DFT results

1. Hf4Ge3C (Pm-3m): GGA-PBEsol cell volume (8 atoms) 140.8 Å³
2. CuNi3 (Pmm2, no. 25): PET-OMat-S (machine-learned potential) cell volume (4 atoms) 44.01 Å³
3. Li3PSeS3 (Cm): r²SCAN cell volume 325.9 Å³, number of formula units Z 2
4. Ge3Si3Sn2 (Cm, no. 8): PET-OMat-S (machine-learned potential) cell volume 403.5 Å³, number of formula units Z 2
5. InBP2 (P3m1): PBE+D3 cell volume (4 atoms) 72.00 Å³
6. CdSe2Zn (P3m1, no. 156): LDA cell volume 96.99 Å³, number of formula units Z 1
7. Cr7Mn (R-3m, no. 166): r²SCAN cell volume (hexagonal axes, Z = 6) 633.6 Å³
8. MoSnW (I4/mmm, no. 139): SevenNet-0 (machine-learned potential) (remark: doubtful: it relaxed to a cell whose proportions differ from the given one's by over 8%) cell volume (12 atoms) 239.5 Å³